DFT results

[DFT (r2SCAN)] Pd₁₄NbTi (P4/mmm): interband imaginary permittivity ε″ at 0.5 eV = 72, interband imaginary permittivity ε″ at 0.75 eV = 47, interband imaginary permittivity ε″ at 1 eV = 34, interband imaginary permittivity ε″ at 1.25 eV = 32, interband imaginary permittivity ε″ at 1.5 eV = 53, interband imaginary permittivity ε″ at 2 eV = 34
[r²SCAN+rVV10] 2H-WS₂, temperature: 600 K: median v_g of heat-carrying phonons along the direction of lowest κ = 1.0 km/s, median relaxation time of heat-carrying phonons along the lowest-κ direction = 26 ps
[DFT (r2SCAN)] Sn₂Pt₃NiLa₄ (Cm): shortest Sn nearest-neighbour distance = 2.682 Å, d_max from Sn to its first coordination shell = 2.930 Å
[hybrid DFT (HSE06)] Ca₄Sb₂Te (I4̄2d): electronic contribution to the dielectric constant = 8.54, index of refraction = 2.92, optical anisotropy Δn = 0.022, electronic zero-frequency reflectivity R(0) = 0.240, optical polarizability = 35.9 Å³ per formula unit
[DFT (r2SCAN)] VCu₃TeS₃ (R3m): mean polar LO phonon energy = 36 meV
[DFT (PBEsol)] SnThK₂S₄ (P2/m): harmonic mean of the directional hole effective masses = 0.558 m₀, Voigt–Reuss–Hill shear modulus = 23.07 GPa, Young's modulus E in the Hill approximation = 58.14 GPa, VRH Poisson's ratio = 0.260, aggregate compressional wave velocity V_P = 4.095 km/s
[DFT (r2SCAN)] GaPd₂LaGe (P4/nmm): unit-cell parameter a = 4.347 Å, c-axis lattice parameter = 10.31 Å
[PET-MAD-S 1.6 (machine-learned potential)] AlCu₃ (P3m1): ΔE_f = -0.04 eV/atom [lab value: AlCu3 (phase not stated): formation enthalpy -16.8 kcal/mol (298 K)]
[DFT (r2SCAN)] CsCmO₃ (Pm3̄m): calculated width of the forbidden gap in the insulating spin sub-band = 3.49 eV
[DFT (r2SCAN)] CuPtPdMg₃Y₃ (P6̄): number of electrons in occupied 3d states per Cu atom = 9.8, mean energy of the filled copper 3d states measured from the Fermi level = -3.21 eV
[r²SCAN+rVV10] WTl₂O₄ (P1̄): ΔE_f = -1.76 eV/atom [lab value: WTl2O4 (phase not stated): formation enthalpy -1159 kJ/mol (298 K)]
[MS0] Ca₆Te₂Se₃ (C2/m): calculated E_g = 0.87 eV
[DFT (r2SCAN)] Al₂GaFe₅ (I4/mmm): partial DOS of Fe 3d states at E_F per eV and Fe atom = 0.85, partial DOS of Ga 4s states at E_F per eV and Ga atom = 0.031, partial DOS of Ga 4p states at E_F per eV and Ga atom = 0.26, partial DOS of Al 3p states at E_F per eV and Al atom = 0.26
[DFT (r2SCAN)] BaCuMgF7 (P21/c), at 600 K: phonon frequency below which 50% of the heat is carried = 45 1/cm, phonon frequency below which 90% of the heat is carried = 161 1/cm
[hybrid DFT (HSE06)] Ga₈PAs₄Sb₃ (R3m), neutral point defect P_Sb (site 1 of 3), 48 atoms per supercell, pure elements as reference (remark: doubtful: it includes the strain energy of another functional's geometry): formation energy = -0.68 eV
[DFT (r2SCAN)] Sn₂Sr₂AsP (P4mm): plasma frequency = 4.0 eV, root-mean-square Fermi velocity = 0.80 ×10⁶ m/s, density of states at the Fermi level for both spins = 0.29 per eV per atom, Eliashberg coupling constant λ = 0.63, λ_tr = 0.76, λ_tr-weighted median phonon energy = 7.6 meV
[HSE06 + SOC] Ga₁₃Nb₅ (Cmmm), free holes: S (300 K, doping 1e+18 cm⁻³) = 9 uV/K, S (300 K, doping 1e+19 cm⁻³) = 9 uV/K, S (300 K, doping 1e+20 cm⁻³) = 9 uV/K, S (300 K, doping 1e+21 cm⁻³) = 9 uV/K
[DFT (r2SCAN)] PtCoMnTi (F4̄3m): Mn magnetic moment = 3.90 μ_B, Co magnetic moment = 1.72 μ_B, Pt magnetic moment = 0.39 μ_B
[r²SCAN + SOC] Co₂MnTi₃ (P4/mmm): Co orbital magnetic moment (spin quantization axis along c) = 0.037 μ_B
[r²SCAN+rVV10] IrCaLi₂Cl₈ (P1̄): atomic volume = 23.0 Å³ per atom
[WC] MoRe₂Ti (Fm3̄m): atomic volume = 15.0 Å³ per atom
[DFT (r2SCAN)] Zr2Ni2Si3 (Cmcm): ΔE_f = -0.83 eV/atom
[hybrid DFT (HSE06)] glassy Hf₃₃.₃₃O₆₆.₆₇ (at.%), point defect Agᵢ (remark: this method failed its lab check; a learned potential made the glass): standard deviation of the (+2/+1) charge transition level above the VBM across sites = 0.19 eV, standard deviation of the (+1/0) charge transition level above the VBM across sites = 0.22 eV, standard deviation of the (0/-1) charge transition level above the VBM across sites = 0.30 eV, standard deviation of the (+1/-1) charge transition level above the VBM across sites = 0.25 eV
[hybrid DFT (HSE06)] Mo₂CaO₄ (Pnma): highest Mo on-site moment magnitude within atom-centered spheres = 1.61 μ_B